Computed values

According to DFT (r2SCAN), hexagonal Bi2SnZr6 [#189] has an elastic tensor component C11 of 172 GPa, an elastic tensor component C12 of 93.8 GPa, an elastic tensor component C13 of 73.8 GPa, an elastic tensor component C33 of 152 GPa and an elastic tensor component C44 of 50.5 GPa.
At the DFT (r2SCAN) level, AgCuPd2F8 [P-1] shows an elastic tensor component C45 of -3.1 GPa, an elastic tensor component C46 of -1.9 GPa and an elastic tensor component C56 of -1.4 GPa.
At the DFT (r2SCAN) level, monoclinic RuLa2CaO6 [#14] shows an elastic tensor component C46 of -3.5 GPa.
According to DFT (r2SCAN), orthorhombic WBa3O5Cl2 [#63] has an elastic tensor component C11 of 95.4 GPa, an elastic tensor component C12 of 33.2 GPa, an elastic tensor component C13 of 20.3 GPa, an elastic tensor component C22 of 57.9 GPa, an elastic tensor component C23 of 34.3 GPa and an elastic tensor component C33 of 103 GPa.
At the DFT (r2SCAN) level, rhombohedral BaMg2As2O8 [#148] shows an elastic tensor component C15 of -5.9 GPa.
According to r2SCAN+U, Li2Fe(SO4)2 [P21/c] has an elastic tensor component C44 of 42.9 GPa, an elastic tensor component C55 of 24.8 GPa, an elastic tensor component C66 of 26.5 GPa, an elastic tensor component C15 of 2.9 GPa, an elastic tensor component C25 of 3.1 GPa and an elastic tensor component C35 of -1.4 GPa.
According to DFT (r2SCAN), monoclinic YGe2 [#8] has an elastic tensor component C11 of 115 GPa, an elastic tensor component C12 of 61.5 GPa, an elastic tensor component C13 of 27.1 GPa, an elastic tensor component C22 of 146 GPa, an elastic tensor component C23 of 33.8 GPa and an elastic tensor component C33 of 159 GPa.
According to DFT (r2SCAN), monoclinic Y11La4S22 [#12] has an elastic tensor component C11 of 117 GPa, an elastic tensor component C12 of 42.0 GPa, an elastic tensor component C13 of 51.0 GPa, an elastic tensor component C22 of 134 GPa, an elastic tensor component C23 of 50.3 GPa and an elastic tensor component C33 of 137 GPa.
At the r2SCAN+rVV10 level, monoclinic C12H10MnN4O10 [#15] shows an elastic tensor component C11 of 51.0 GPa, an elastic tensor component C12 of 17.9 GPa, an elastic tensor component C13 of 22.2 GPa, an elastic tensor component C22 of 31.4 GPa, an elastic tensor component C23 of 18.8 GPa and an elastic tensor component C33 of 53.8 GPa.
At the r2SCAN+rVV10 level, triclinic C10H14N3NaO5S [#2] shows an elastic tensor component C45 of 7.7 GPa, an elastic tensor component C46 of -1.0 GPa and an elastic tensor component C56 of -4.8 GPa.
According to r2SCAN+rVV10, monoclinic C6H16N2O6P2Pb [#15] has an elastic tensor component C46 of 2.5 GPa.
According to DFT (r2SCAN), rhombohedral PtCdSr3O6 [#167] has an elastic tensor component C11 of 185 GPa, an elastic tensor component C12 of 75.2 GPa, an elastic tensor component C13 of 72.6 GPa, an elastic tensor component C33 of 236 GPa, an elastic tensor component C44 of 59.6 GPa and an elastic tensor component C14 of 5.0 GPa.
At the r2SCAN+rVV10 level, monoclinic MgAg2P2S6 [#15] shows an elastic tensor component C11 of 114 GPa, an elastic tensor component C12 of 49.2 GPa, an elastic tensor component C13 of 13.7 GPa, an elastic tensor component C22 of 118 GPa, an elastic tensor component C23 of 13.5 GPa and an elastic tensor component C33 of 43.3 GPa.
At the r2SCAN+rVV10 level, monoclinic Al2LaSr2Sb4 [#12] shows an elastic tensor component C44 of 12.1 GPa, an elastic tensor component C55 of 18.2 GPa, an elastic tensor component C66 of 20.2 GPa, an elastic tensor component C15 of 3.7 GPa, an elastic tensor component C25 of 0.4 GPa and an elastic tensor component C35 of -2.4 GPa.
At the DFT (r2SCAN) level, monoclinic Ir3Co3W2 [#6] shows an elastic tensor component C11 of 522 GPa, an elastic tensor component C12 of 162 GPa, an elastic tensor component C13 of 196 GPa, an elastic tensor component C22 of 553 GPa, an elastic tensor component C23 of 163 GPa and an elastic tensor component C33 of 528 GPa.
According to DFT (r2SCAN), Ta3S2 [Aem2] has an elastic tensor component C44 of 67.4 GPa, an elastic tensor component C55 of 68.8 GPa and an elastic tensor component C66 of 68.7 GPa.
According to DFT (r2SCAN), orthorhombic CoFeNb [#74] has an elastic tensor component C11 of 250 GPa, an elastic tensor component C12 of 103 GPa, an elastic tensor component C13 of 139 GPa, an elastic tensor component C22 of 323 GPa, an elastic tensor component C23 of 145 GPa and an elastic tensor component C33 of 308 GPa.
According to DFT (r2SCAN), rhombohedral RhYSr3O6 [#167] has an elastic tensor component C11 of 187 GPa, an elastic tensor component C12 of 76.3 GPa, an elastic tensor component C13 of 69.8 GPa, an elastic tensor component C33 of 268 GPa, an elastic tensor component C44 of 69.3 GPa and an elastic tensor component C14 of 10.9 GPa.
At the DFT (r2SCAN) level, monoclinic Ir2Ca8Sr [#12] shows an elastic tensor component C46 of -3.6 GPa.
According to r2SCAN+rVV10 and r2SCAN, HgBeTe2 [I-42d] has an elastic tensor component C11 of 76.0 GPa, an elastic tensor component C12 of 41.8 GPa, an elastic tensor component C13 of 40.7 GPa, an elastic tensor component C33 of 68.4 GPa, an elastic tensor component C44 of 32.1 GPa and an elastic tensor component C66 of 34.6 GPa.
At the DFT (r2SCAN) level, triclinic La2S6O21 [#2] shows an elastic tensor component C11 of 72.7 GPa, an elastic tensor component C12 of 31.6 GPa, an elastic tensor component C13 of 22.2 GPa, an elastic tensor component C22 of 79.8 GPa, an elastic tensor component C23 of 29.2 GPa and an elastic tensor component C33 of 52.0 GPa.
According to r2SCAN+rVV10, C12H17ClN4O [P-1] has an elastic tensor component C45 of 0.4 GPa, an elastic tensor component C46 of 3.0 GPa and an elastic tensor component C56 of -1.8 GPa.
At the DFT (r2SCAN) level, hexagonal dilithium peroxide [#187] shows an elastic tensor component C11 of 177 GPa, an elastic tensor component C12 of 66.8 GPa, an elastic tensor component C13 of -7.4 GPa, an elastic tensor component C33 of 267 GPa and an elastic tensor component C44 of 12.2 GPa.
According to DFT (r2SCAN), tetragonal AuPt3Y2Ge4 [#115] has an elastic tensor component C11 of 175 GPa, an elastic tensor component C12 of 105 GPa, an elastic tensor component C13 of 126 GPa, an elastic tensor component C33 of 175 GPa, an elastic tensor component C44 of 39.2 GPa and an elastic tensor component C66 of 21.6 GPa.
At the DFT (r2SCAN) level, HfGa [Cmcm] shows an elastic tensor component C11 of 185 GPa, an elastic tensor component C12 of 80.4 GPa, an elastic tensor component C13 of 108 GPa, an elastic tensor component C22 of 300 GPa, an elastic tensor component C23 of 53.8 GPa and an elastic tensor component C33 of 230 GPa.
At the r2SCAN+rVV10 level, triclinic C13H12AgN3S2 [#2] shows an elastic tensor component C45 of 1.1 GPa, an elastic tensor component C46 of -0.6 GPa and an elastic tensor component C56 of 0.6 GPa.
At the r2SCAN+rVV10 level, monoclinic AgRbSb2S4 [#15] shows an elastic tensor component C11 of 26.8 GPa, an elastic tensor component C12 of 17.8 GPa, an elastic tensor component C13 of 17.3 GPa, an elastic tensor component C22 of 36.9 GPa, an elastic tensor component C23 of 15.8 GPa and an elastic tensor component C33 of 36.8 GPa.
At the r2SCAN+rVV10 level, orthorhombic ScTe5 [#63] shows an elastic tensor component C11 of 75.2 GPa, an elastic tensor component C12 of 5.5 GPa, an elastic tensor component C13 of 20.0 GPa, an elastic tensor component C22 of 30.8 GPa, an elastic tensor component C23 of 5.7 GPa and an elastic tensor component C33 of 67.0 GPa.
At the r2SCAN+rVV10 level, monoclinic BiLa2Tl3S6 [#12] shows an elastic tensor component C46 of 12.3 GPa.
According to r2SCAN+U, monoclinic Co2LiP3O10 [#11] has an elastic tensor component C46 of 3.2 GPa.
According to DFT (r2SCAN), hexagonal InHf4GeN2 [#187] has an elastic tensor component C11 of 270 GPa, an elastic tensor component C12 of 90.1 GPa, an elastic tensor component C13 of 130 GPa, an elastic tensor component C33 of 258 GPa and an elastic tensor component C44 of 112 GPa.
According to DFT (r2SCAN), tetragonal CuMgY2 [#123] has an elastic tensor component C11 of 93.7 GPa, an elastic tensor component C12 of 36.1 GPa, an elastic tensor component C13 of 41.0 GPa, an elastic tensor component C33 of 63.6 GPa, an elastic tensor component C44 of 40.4 GPa and an elastic tensor component C66 of 27.0 GPa.